Calculations on monoclinic CsCdInTe3 [C2/c, monoclinic] with BEEF-vdW yield a cell volume V (96 atoms) of 4187 Å³ and a volume per atom of 43.61 Å³.